{"formula": "orthorhombic BrF₃Li₂Pd", "sg": "Amm2", "xc": "OFR2", "unit cell volume [Å³]": 195.8, "number of atoms in the cell": 14}